crystal; symmetry; theory; result
NaTlS2; R-3m; r²SCAN; "vibrational contribution to the entropy at 50 K 20.4 J/(mol K); vibrational contribution to the entropy at 100 K 55.2 J/(mol K); vibrational contribution to the entropy at 200 K 110.4 J/(mol K); vibrational contribution to the entropy at 298 K 147.2 J/(mol K); vibrational contribution to the entropy at 600 K 215.2 J/(mol K); vibrational contribution to the entropy at 1000 K 265.6 J/(mol K)"
L12 Ni3Pt; -; r²SCAN; "E_above_hull 0.0 meV/atom; cohesive energy E_c 5.00 eV atom⁻¹; Fermi-level density of states 1.29 per eV per atom; γ_bare 12.16 mJ/(mol K²); ρ 12.96 g/cm^3; SOC-corrected formation energy -0.087 eV atom⁻¹"
YCu2; Imma; first-order quasi-harmonic phonons in HSE06 (with r2SCAN's k-mesh correction); "α_L (directional avg., 300 K, HSE06) 16.62 ppm/°C; mean linear thermal expansion coefficient from 300 to 1000 K calculated with HSE06 17.1 ppm/°C; mode-averaged Gruneisen parameter ⟨γ⟩ from HSE06 at T = 300 K 1.66; isochoric temperature derivative of pressure at 300 K from the HSE06 hybrid functional 3.68 MPa/K; Reuss bulk modulus B_R at 300 K (HSE06) 70.4 GPa; heat capacity at constant pressure at 300 K by HSE06 75.3 J/(mol K)"
LaRu2Zn3; P6/mmm; r²SCAN; "E_above_hull 90 meV/atom; cohesive energy E_c 3.68 eV atom⁻¹; Fermi-level density of states 0.64 per eV per atom; γ_bare 9.06 mJ/(mol K²); ρ 8.69 g/cm^3"